Computed values

At the r²SCAN level, Sr2GaNbO6 (space group R-3, #148) shows a unit-cell volume (hexagonal axes, 30 atoms) of 368.1 Å³. According to r²SCAN+rVV10, Bi2In2Se5 (space group P-3m1, #164) has a unit-cell volume of 264.4 Å³ and a number of atoms in the cell of 9.